DFT results

sperrylite (PtAs$_{2}$), (100) surface plane, top layer As, then Pt by r2SCAN meta-GGA → outer atoms move out from slab middle (As) -0.07 Å
LaScGe$_{2}$ in Amm2 by WC → density of states within about 0.2 eV of the Fermi level 0.791 states/eV per atom, mean Fermi velocity 2.829 10⁵ m/s
NaCa$_{2}$PuTe$_{4}$ in P2/m by r2SCAN+rVV10 → sizes of spin moments (with spin-orbit coupling, Pu) 4.79 μB
Cu2AgAl2 in P4/mbm by r2SCAN meta-GGA → mean Bader charge (Cu) -1.29 e, mean Bader charge (Ag) -0.24 e, mean Bader charge (Al) 1.42 e
SrZr$_{4}$(AsO$_{4}$)$_{6}$ in R$\bar{3}$, antisite As on the Zr sublattice, 6c position, (x, y, z) = (0, 0, 0.36), growth chemical potentials minimizing the defect's E$_{form}$ by r2SCAN with HSE06 band edges (remark: further charges may be stable) → formation energy with Fermi level in mid gap 1.61 eV
Ca4GaSb in Pnma, 121Sb Mössbauer spectrum by r2SCAN meta-GGA → isomer shift against InSb (Sb) 1.44 mm/s, quadrupole coupling (Sb) -3.06 mm/s, field gradient Vzz (Sb) 6.98 ×10²¹ V/m², field gradient's asymmetry (Sb) 0.47
La$_{5}$Sb$_{2}$Te$_{2}$ in Cmce by r2SCAN+rVV10 → net moment 0.11 μB per atom
Zn$_{3}$BeSe$_{4}$ in P$\bar{4}$3m by r2SCAN meta-GGA → mean phonon frequency (Zn) 150 cm-1, mean phonon frequency (Be) 426 cm-1, mean phonon frequency (Se) 164 cm-1
Ba$_{3}$O in Cmme by r2SCAN+rVV10 → field gradient Vzz (O) -1.44 ×10²¹ V/m², field gradient's asymmetry (O) 0.12, quadrupole coupling size (O) 0.891 MHz, highest NQR line (O) 0.267 MHz
In3Al2N4As in R3m, -2% biaxial strain in the (10-10) plane by PET-OMat-S (machine-learned potential) → lowest optical phonon at the zone centre (negative if imaginary) 40.31 cm⁻¹
Tl2PbZrTe4 in C2/c by r2SCAN+rVV10 → mean Bader charge (Tl) 0.48 e, mean Bader charge (Pb) 0.77 e, mean Bader charge (Zr) 1.81 e, mean Bader charge (Te) -0.88 e
Mg$_{2}$AgAu in P4/mmm by r2SCAN meta-GGA → resistivity times mean free path along worst axis 10.3 ×10⁻¹⁶ Ω m²
Sc$_{2}$S$_{3}$ in R$\bar{3}$ by r2SCAN meta-GGA → mean phonon frequency (Sc) 209 cm-1, mean phonon frequency (S) 238 cm-1
Mg8AuAl2 in Immm by r2SCAN meta-GGA → volume 20.5 Å³ per atom
TiVO$_{4}$ in Cmmm by HSE06, on the structure from r2SCAN+U → electronic permittivity 6.79
R$\bar{3}$c LaAlO$_{3}$ (10$\bar{1}$4) with a Fm$\bar{3}$m Al (110) overlayer by r2SCAN+rVV10 (remark: this method failed a lab check: work of separation) → work of separation 1.73 J/m²
AgMgF$_{3}$ in R$\bar{3}$ by r2SCAN meta-GGA → field gradient Vzz (F) -2.93 ×10²¹ V/m², field gradient's asymmetry (F) 0.57
(010)-oriented Ba$_{3}$Sc$_{2}$Bi$_{4}$ surface in C2/m, 4.9 Å thick by GGA-PBEsol → surface electron affinity 2.77 eV
CrNb$_{2}$O$_{6}$ in P4$_{2}$/mnm by r2SCAN meta-GGA → theoretical Kane energy of the transition across the least direct gap 0.00 eV
(103)-oriented Sr$_{2}$CuTeF$_{3}$ surface in P4/nmm by r2SCAN meta-GGA → surface ionization energy 2.92 eV
Zr$_{3}$Se$_{4}$ in P6$_{3}$/m by r2SCAN+rVV10 → resistivity times mean free path along worst axis 72.6 ×10⁻¹⁶ Ω m²
LiPdGaF$_{6}$ in P$\bar{3}$1c, temperature: 600 K by r2SCAN meta-GGA → median free path (heat carriers) 16 nm, median speed (heat carriers) 2.8 km/s, median lifetime (heat carriers) 4.5 ps
Ti4CoCu in P4/mmm by r2SCAN meta-GGA → interband ε2 (0.5 eV) 63, interband ε2 (0.75 eV) 47, interband ε2 (1 eV) 35, interband ε2 (1.25 eV) 36, interband ε2 (1.5 eV) 32, interband ε2 (2 eV) 29
TiTaPdAu in P4mm by r2SCAN meta-GGA → volume 16.5 Å³ per atom
rokühnite (FeCl$_{2}$·2H$_{2}$O) by r2SCAN+U+rVV10 → bulk modulus 30 GPa
RbGaSnF$_{6}$ in P3 by r2SCAN meta-GGA → energy above hull 33 meV/atom, cohesive energy 4.13 eV/atom, density 4.38 g/cm³, formation energy with spin-orbit coupling -2.781 eV/atom
TiNbP2 in P-3m1 by r2SCAN meta-GGA → states at the Fermi level per eV per atom of its element (Ti 3d) 1.30, states at the Fermi level per eV per atom of its element (Nb 4d) 0.94, states at the Fermi level per eV per atom of its element (P 3p) 0.075
BaMgAu$_{2}$Ga$_{2}$ in P$\bar{3}$m1 by r2SCAN meta-GGA → mean Bader charge (Ba) 1.31 e, mean Bader charge (Mg) 1.61 e, mean Bader charge (Au) -1.46 e, mean Bader charge (Ga) 0.00 e
La$_{2}$Pd$_{5}$Au$_{5}$ in Pmmm by r2SCAN meta-GGA → reflectance (450 nm) 59 %, reflectance (550 nm) 60 %, reflectance (633 nm) 61 %, reflectance (650 nm) 61 %
HfZr$_{2}$N in Cmc2$_{1}$, under biaxial strain of -1.5% in the (010) plane by r2SCAN meta-GGA → density of states within about 0.2 eV of the Fermi level 0.628 states/eV per atom, energy relative to the unstrained cell 7.222 meV/atom, mean in-plane stress, positive in tension -4.233 GPa
V$_{2}$Au$_{3}$N in P$\bar{3}$m1 by r2SCAN meta-GGA → energy of formation -0.53 eV per atom
Cd$_{4}$ZnO$_{5}$ in I4, electrons as charge carriers by r2SCAN with spin–orbit coupling (remark: The undoped crystal's own electrons and holes change the coefficient by 10 μV/K or more up to 10¹⁸ per cm³ at 300 K, up to 10¹⁹ at 600 K and up to 10¹⁹ at 900 K, and the second set's often at heavier doping and lower temperature too. Those values hang on the gap, and on giving electrons and holes the same relaxation time. r2SCAN usually makes a gap too narrow. HSE06 gives these bands a gap of 1.05 eV) → highest power factor over relaxation time (300 K) 1.6 ×10¹⁰ W/(m K² s), highest power factor over relaxation time (600 K) 4.0 ×10¹⁰ W/(m K² s), highest power factor over relaxation time (900 K) 6.8 ×10¹⁰ W/(m K² s)